Calculated properties

Task: estimate the r²SCAN result for Sr12RhPd6 in R-3.
Answer: field gradient Vzz (Rh) -2.93 ×10²¹ V/m², field gradient's asymmetry (Rh) 0.00, field gradient Vzz (Pd) 3.41 ×10²¹ V/m², field gradient's asymmetry (Pd) 0.93, quadrupole coupling size (Pd) 54.5 MHz and highest NQR line (Pd) 14.6 MHz

Q: What does r²SCAN+rVV10 give for MgSb$_2$H$_4$F$_{16}$ in P$\bar{1}$, triclinic?
A: The field gradient Vzz (Mg) is -0.78 ×10²¹ V/m², the field gradient's asymmetry (Mg) is 0.21, the quadrupole coupling size (Mg) is 3.76 MHz, the highest NQR line (Mg) is 1.12 MHz, the field gradient Vzz (Sb) is -10.8 ×10²¹ V/m² and the field gradient's asymmetry (Sb) is 0.59.

Q: What does r²SCAN+rVV10 give for La6As5S in C2/m?
A: The field gradient Vzz (S) is 0.03 ×10²¹ V/m².

Q: What does r²SCAN give for MgAg$_4$Ga in P4/mmm, tetragonal?
A: The field gradient Vzz (Mg) is -0.03 ×10²¹ V/m², the field gradient Vzz (Ga) is -1.97 ×10²¹ V/m², the field gradient's asymmetry (Ga) is 0.00, the quadrupole coupling size (Ga) is 8.16 MHz and the highest NQR line (Ga) is 4.08 MHz.

Q: What does r²SCAN give for Mg$_2$ZnF$_6$ in P$\bar{3}$m1, trigonal?
A: The field gradient Vzz (Mg) is 0.97 ×10²¹ V/m², the field gradient's asymmetry (Mg) is 0.15, the quadrupole coupling size (Mg) is 4.67 MHz and the highest NQR line (Mg) is 1.39 MHz.

Q: What does r²SCAN+rVV10 give for Cs$_2$ZnSiTe$_4$ in Fddd, orthorhombic?
A: The field gradient Vzz (Cs) is 6.09 ×10²¹ V/m², the field gradient's asymmetry (Cs) is 0.08, the quadrupole coupling size (Cs) is 0.505 MHz, the highest NQR line (Cs) is 0.108 MHz, the field gradient Vzz (Zn) is 0.165 ×10²¹ V/m² and the field gradient's asymmetry (Zn) is 0.05.

Task: estimate the r²SCAN result for RbPa(PO$_4$)$_2$ in P$\bar{3}$, trigonal.
Answer: field gradient Vzz (P) -5.81 ×10²¹ V/m² and field gradient's asymmetry (P) 0.00

Task: estimate the r²SCAN result for Ra$_2$InSbO$_6$ in Fm$\bar{3}$m, cubic.
Answer: field gradient Vzz (Ra) 0.00 ×10²¹ V/m², field gradient Vzz (In) 0.00 ×10²¹ V/m², field gradient Vzz (Sb) 0.00 ×10²¹ V/m², field gradient Vzz (O) 12.0 ×10²¹ V/m², field gradient's asymmetry (O) 0.00 and quadrupole coupling size (O) 7.42 MHz

Q: What does r²SCAN give for ScPt$_2$Cu in P4/mmm, tetragonal?
A: The field gradient Vzz (Sc) is -1.71 ×10²¹ V/m², the field gradient's asymmetry (Sc) is 0.00, the quadrupole coupling size (Sc) is 9.08 MHz, the highest NQR line (Sc) is 1.95 MHz, the field gradient Vzz (Cu) is -2.65 ×10²¹ V/m² and the field gradient's asymmetry (Cu) is 0.00.

Task: estimate the r²SCAN result for TiIr$_5$ in Cmmm, orthorhombic.
Answer: field gradient Vzz (Ti) 1.17 ×10²¹ V/m², field gradient's asymmetry (Ti) 0.33, quadrupole coupling size (Ti) 6.96 MHz and highest NQR line (Ti) 1.47 MHz

Q: What does r²SCAN give for Zr$_4$Co$_2$In$_4$Sn in P2/m, monoclinic?
A: The field gradient Vzz (Co) is -5.63 ×10²¹ V/m², the field gradient's asymmetry (Co) is 1, the quadrupole coupling size (Co) is 57.1 MHz, the highest NQR line (Co) is 10.9 MHz, the field gradient Vzz (Sn) is -19.3 ×10²¹ V/m² and the field gradient's asymmetry (Sn) is 0.52.

Task: estimate the r²SCAN result for TaMnRuAl in P4mm, tetragonal.
Answer: field gradient Vzz (Ta) -8.91 ×10²¹ V/m², field gradient's asymmetry (Ta) 0.66, quadrupole coupling size (Ta) 683 MHz, highest NQR line (Ta) 140 MHz, field gradient Vzz (Mn) 2.20 ×10²¹ V/m² and field gradient's asymmetry (Mn) 0.91

Task: estimate the r²SCAN result for ZrPdCu in I4mm, tetragonal.
Answer: field gradient Vzz (Zr) 0.49 ×10²¹ V/m², field gradient's asymmetry (Zr) 0.00, quadrupole coupling size (Zr) 2.11 MHz, highest NQR line (Zr) 0.632 MHz, field gradient Vzz (Pd) -4.23 ×10²¹ V/m² and field gradient's asymmetry (Pd) 0.00

Task: estimate the r²SCAN+rVV10 result for C2H4Ba2F2O6S2 in P21/c.
Answer: field gradient Vzz (Ba) 11.6 ×10²¹ V/m², field gradient's asymmetry (Ba) 0.31, quadrupole coupling size (Ba) 66.4 MHz, highest NQR line (Ba) 33.7 MHz, field gradient Vzz (C) 1.90 ×10²¹ V/m² and field gradient's asymmetry (C) 0.76

Q: What does r²SCAN give for La2Pd4Pt2Si in I4/mmm?
A: The field gradient Vzz (La) is 5.69 ×10²¹ V/m², the field gradient's asymmetry (La) is 0.00, the quadrupole coupling size (La) is 28.4 MHz, the highest NQR line (La) is 6.08 MHz, the field gradient Vzz (Pd) is -8.51 ×10²¹ V/m² and the field gradient's asymmetry (Pd) is 0.35.

Task: estimate the r²SCAN+rVV10 result for Ba$_2$Ca$_2$P$_2$Se in I4/mmm, tetragonal.
Answer: field gradient Vzz (Ba) -16.7 ×10²¹ V/m², field gradient's asymmetry (Ba) 0.00, quadrupole coupling size (Ba) 95.0 MHz, highest NQR line (Ba) 47.5 MHz, field gradient Vzz (Ca) -5.97 ×10²¹ V/m² and field gradient's asymmetry (Ca) 0.27

Task: estimate the r²SCAN result for Sc$_6$RhIn$_5$ in Cmmm, orthorhombic.
Answer: field gradient Vzz (Rh) -4.52 ×10²¹ V/m² and field gradient's asymmetry (Rh) 0.12

Task: estimate the r²SCAN result for Ni2AuGa in P4/mmm.
Answer: field gradient Vzz (Ni) -3.63 ×10²¹ V/m², field gradient's asymmetry (Ni) 0.26, quadrupole coupling size (Ni) 14.2 MHz, highest NQR line (Ni) 7.18 MHz, field gradient Vzz (Ga) -0.99 ×10²¹ V/m² and field gradient's asymmetry (Ga) 0.00

Q: What does r²SCAN+rVV10 give for RbLiNpS3 in Cmcm?
A: The field gradient Vzz (Rb) is 2.31 ×10²¹ V/m², the field gradient's asymmetry (Rb) is 0.03, the quadrupole coupling size (Rb) is 7.46 MHz, the highest NQR line (Rb) is 3.73 MHz, the field gradient Vzz (Li) is 0.056 ×10²¹ V/m² and the field gradient's asymmetry (Li) is 0.89.

Task: estimate the r²SCAN result for Ac$_3$I$_2$O$_{10}$ in I4/mmm, tetragonal.
Answer: field gradient Vzz (I) -36.1 ×10²¹ V/m², field gradient's asymmetry (I) 0.00, quadrupole coupling size (I) 601 MHz and highest NQR line (I) 180 MHz

Task: estimate the r²SCAN+rVV10 result for Cs$_2$PbI$_4$ in C2/m, monoclinic.
Answer: field gradient Vzz (Cs) -2.72 ×10²¹ V/m², field gradient's asymmetry (Cs) 0.10, quadrupole coupling size (Cs) 0.225 MHz, highest NQR line (Cs) 0.048 MHz, field gradient Vzz (Pb) 5.26 ×10²¹ V/m² and field gradient's asymmetry (Pb) 0.63

Q: What does r²SCAN give for TlCuHfSeS$_2$ in Cmcm, orthorhombic?
A: The field gradient Vzz (Hf) is 10.8 ×10²¹ V/m², the field gradient's asymmetry (Hf) is 0.14, the quadrupole coupling size (Hf) is 880 MHz, the highest NQR line (Hf) is 188 MHz, the field gradient Vzz (Se) is 3.48 ×10²¹ V/m² and the field gradient's asymmetry (Se) is 0.27.

Q: What does r²SCAN give for LaCu$_{12}$Be in Fm$\bar{3}$c, cubic?
A: The field gradient Vzz (La) is 0.00 ×10²¹ V/m², the field gradient Vzz (Cu) is -1.55 ×10²¹ V/m², the field gradient's asymmetry (Cu) is 0.25, the quadrupole coupling size (Cu) is 8.23 MHz, the highest NQR line (Cu) is 4.16 MHz and the field gradient Vzz (Be) is 0.00 ×10²¹ V/m².

Task: estimate the r²SCAN result for Sr$_2$AgGa$_2$ in C2/m, monoclinic.
Answer: field gradient Vzz (Ag) 10.3 ×10²¹ V/m² and field gradient's asymmetry (Ag) 0.52